Crystal  Space group  Theory  Remark  Result
antifluorite Mg2Si  -  r2SCAN + SOC  The undoped crystal's own electrons and holes change the coefficient by 10 μV/K or more up to 10¹⁹ per cm³ at 600 K and up to 10¹⁹ at 900 K, and the second set's often at heavier doping and lower temperature too. Those values, of which some even have their sign reversed, hang on the gap, and on giving electrons and holes the same relaxation time. r2SCAN usually makes a gap too narrow. HSE06 gives these bands a gap of 0.55 eV  undoped Seebeck coefficient (300 K) -99 μV/K; undoped Seebeck coefficient (600 K) -30 μV/K; undoped Seebeck coefficient (900 K) -23 μV/K
ZnCdSe2  #160  r2SCAN + SOC  -  undoped Seebeck coefficient (a, 600 K) -634 μV/K; undoped Seebeck coefficient (a, 900 K) -428 μV/K; undoped Seebeck coefficient (c, 600 K) -858 μV/K; undoped Seebeck coefficient (c, 900 K) -570 μV/K
Cd2BaLi2Ge2  #166  HSE06 + SOC  -  undoped Seebeck coefficient (300 K) -13 μV/K; undoped Seebeck coefficient (600 K) -19 μV/K; undoped Seebeck coefficient (900 K) -18 μV/K
WBa2S5  #107  r2SCAN + SOC  The undoped crystal's own electrons and holes change the coefficient by 10 μV/K or more up to 10¹⁸ per cm³ at 600 K and up to 10¹⁹ at 900 K, and the second set's often at heavier doping and lower temperature too. Those values hang on the gap, and on giving electrons and holes the same relaxation time. r2SCAN usually makes a gap too narrow. HSE06 gives these bands a gap of 1.20 eV  undoped Seebeck coefficient (600 K) 18 μV/K; undoped Seebeck coefficient (900 K) 8 μV/K
Bi2WO6  P42/mnm  r2SCAN + SOC  -  undoped Seebeck coefficient (a, 900 K) -529 μV/K; undoped Seebeck coefficient (c, 900 K) 530 μV/K
MoP4  #15  r2SCAN + SOC  The undoped crystal's own electrons and holes change the coefficient by 10 μV/K or more up to 10²⁰ per cm³ at 300 K, up to 10²⁰ at 600 K and up to 10²⁰ at 900 K, and the second set's often at heavier doping and lower temperature too. Those values, of which some even have their sign reversed, hang on the overlap, and on giving electrons and holes the same relaxation time. r2SCAN can close a real gap. HSE06 gives these bands a gap of 0.03 eV  undoped Seebeck coefficient (best conducting, 300 K) 18 μV/K; undoped Seebeck coefficient (best conducting, 600 K) 52 μV/K; undoped Seebeck coefficient (best conducting, 900 K) 76 μV/K; undoped Seebeck coefficient (second, 300 K) -24 μV/K; undoped Seebeck coefficient (second, 600 K) -51 μV/K; undoped Seebeck coefficient (second, 900 K) -62 μV/K
Sc2Te3  #12  r2SCAN + SOC  The undoped crystal's own electrons and holes change the coefficient by 10 μV/K or more up to 10¹⁹ per cm³ at 300 K, up to 10²⁰ at 600 K and up to 10²⁰ at 900 K, and the second set's often at heavier doping and lower temperature too. Those values, of which some even have their sign reversed, hang on the overlap, and on giving electrons and holes the same relaxation time. r2SCAN can close a real gap. HSE06 gives these bands a gap of 0.22 eV  undoped Seebeck coefficient (third, 300 K) -7 μV/K; undoped Seebeck coefficient (third, 600 K) -15 μV/K; undoped Seebeck coefficient (third, 900 K) -17 μV/K
HfAg2Ba2Se5  #12  r2SCAN + SOC  The undoped crystal's own electrons and holes change the coefficient by 10 μV/K or more up to 10¹⁸ per cm³ at 600 K and up to 10¹⁹ at 900 K, and the second set's often at heavier doping and lower temperature too. Those values, of which some even have their sign reversed, hang on the gap, and on giving electrons and holes the same relaxation time. r2SCAN usually makes a gap too narrow. HSE06 gives these bands a gap of 0.85 eV  undoped Seebeck coefficient (best conducting, 300 K) -108 μV/K; undoped Seebeck coefficient (best conducting, 600 K) -132 μV/K; undoped Seebeck coefficient (best conducting, 900 K) -152 μV/K; undoped Seebeck coefficient (second, 300 K) 507 μV/K; undoped Seebeck coefficient (second, 600 K) 350 μV/K; undoped Seebeck coefficient (second, 900 K) 292 μV/K
TaRuSb  F-43m  HSE06 + SOC  -  undoped Seebeck coefficient (600 K) -374 μV/K; undoped Seebeck coefficient (900 K) -222 μV/K
PbAg2GeS4  #40  r2SCAN + SOC  The undoped crystal's own electrons and holes change the coefficient by 10 μV/K or more up to 10¹⁸ per cm³ at 900 K, and the second set's often at heavier doping and lower temperature too. Those values hang on the gap, and on giving electrons and holes the same relaxation time. r2SCAN usually makes a gap too narrow  undoped Seebeck coefficient (900 K) -42 μV/K
NiTiGe  #62  r2SCAN + SOC  The undoped crystal's own electrons and holes change the coefficient by 10 μV/K or more up to 10²¹ per cm³ at 300 K, up to 10²¹ at 600 K and up to 10²¹ at 900 K, and the second set's often at heavier doping and lower temperature too. Those values, of which some even have their sign reversed, hang on the overlap, and on giving electrons and holes the same relaxation time. HSE06 gives these bands no gap  undoped Seebeck coefficient (300 K) -27 μV/K; undoped Seebeck coefficient (600 K) -33 μV/K; undoped Seebeck coefficient (900 K) -34 μV/K
MoBi6O12  #148  r2SCAN + SOC  -  undoped Seebeck coefficient (900 K) 132 μV/K